* cubic Al7Ni3O24Yb6 in I-43d, #220: r2SCAN+U volume of the conventional unit cell (160 atoms) 1720 Å³, volume per atom 10.75 Å³
* tetragonal As2LaNiPd in I-4m2, #119: rev-vdW-DF2 volume of the conventional unit cell 188.5 Å³, number of atoms in the cell 10
* tetragonal O6PbSrTi2 in P4mm, #99: PBEsol volume of the conventional unit cell 120.9 Å³, number of atoms in the cell 10
* hexagonal S4Ti3 in P63/m, #176: PET-MAD-S 1.6 (machine-learned potential) volume of the conventional unit cell (14 atoms) 263.9 Å³, volume per atom 18.85 Å³
* GaAlInBP4 in Pm: MS0 volume of the conventional unit cell (8 atoms) 154.2 Å³
* hexagonal B4C2Gd2Rh9 in P6/mmm, #191: PBE+U volume of the conventional unit cell 231.5 Å³, number of formula units Z 1, volume per atom 13.62 Å³
* Sr2OF2 in Cmmm: SevenNet-0+D3(BJ) (machine-learned potential) volume of the conventional unit cell (10 atoms) 171.8 Å³
* cubic AcCsF6Li2 in Fm-3m, #225: r²SCAN volume of the conventional unit cell (40 atoms) 510.8 Å³
* trigonal Ag2RbTe2Tl in P-3m1, #164: PBEsol volume of the conventional unit cell 184.4 Å³, number of formula units Z 1
* LiCaSn in P63/mmc: PBEsol volume of the conventional unit cell 144.7 Å³, number of formula units Z 2
* hexagonal BC2ErFe3 in P63/mmc, #194: PBE volume of the conventional unit cell (Z = 2) 153.4 Å³
* alpha-Ca: PBE volume of the conventional unit cell (4 atoms) 168.9 Å³, volume per atom 42.23 Å³
* B11 AgZr: SevenNet-0 (machine-learned potential) volume of the conventional unit cell (Z = 2) 82.16 Å³
* Mn2FeTiO6 in P1: r2SCAN+U volume of the conventional unit cell 105.5 Å³, number of atoms in the cell 10, volume per atom 10.55 Å³
* triclinic AlKO8Si3 in P-1, #2: PBEsol volume of the conventional unit cell (Z = 2) 366.1 Å³
* Sc3Cu2Zn3 in P-62m: r2SCAN+SOC volume of the conventional unit cell (8 atoms) 137.1 Å³
* monoclinic GeHfLi4N4 in P21/m, #11: r²SCAN volume of the conventional unit cell 200.6 Å³, number of atoms in the cell 20
* hexagonal B4Mo in P63/mmc, #194: r²SCAN volume of the conventional unit cell 82.27 Å³, number of atoms in the cell 10, volume per atom 8.227 Å³
* orthorhombic Gd2S3 in Pnma, #62: r²SCAN volume of the conventional unit cell 445.4 Å³, number of formula units Z 4, volume per atom 22.27 Å³
* rock-salt RbH in Fm-3m: r2SCAN+D3 volume of the conventional unit cell (Z = 4) 210.5 Å³
* BaAl2O4 in P6322: SevenNet-0 (machine-learned potential) volume of the conventional unit cell (Z = 2) 215.8 Å³
* Y3Au3Ag3Al2Ga in Imm2: r²SCAN volume of the conventional unit cell (24 atoms) 469.6 Å³
* AgHSe in Aem2: HSE06+D3(BJ) (remark: doubtful: it relaxed to a cell whose proportions differ from the given one's by over 8%) volume of the conventional unit cell (12 atoms) 235.5 Å³
* trigonal HfMnSb2 in P-3m1, #164: r2SCAN+rVV10 volume of the conventional unit cell 92.12 Å³, number of formula units Z 1
* hexagonal CTlZr2 in P63/mmc, #194: r2SCAN+rVV10 volume of the conventional unit cell 146.9 Å³, number of formula units Z 2
* trigonal Ba2C12K3La3Pt4Zn4 in P3m1, #156: r2SCAN+rVV10 volume of the conventional unit cell 573.7 Å³, number of atoms in the cell 28
* orthorhombic Al3Co2Ni3 in Amm2, #38: SevenNet-0 (machine-learned potential) (remark: doubtful: it relaxed to a cell whose proportions differ from the given one's by over 8%) volume of the conventional unit cell 186.8 Å³, number of formula units Z 2
* orthorhombic H2NiO3Sr3 in Pmm2, #25: r²SCAN volume of the conventional unit cell (Z = 1) 124.1 Å³
* cubic GaMgPt2 in Fm-3m, #225: HSE06 volume of the conventional unit cell (Z = 4) 240.5 Å³
* hexagonal Cu7Ge in P-6m2, #187: r²SCAN volume of the conventional unit cell (Z = 1) 94.88 Å³
* monoclinic As2CaP in C2/m, #12: r2SCAN+rVV10 volume of the conventional unit cell (16 atoms) 352.0 Å³, volume per atom 22.00 Å³
* TaVO5 in I4mm: r²SCAN volume of the conventional unit cell (14 atoms) 238.0 Å³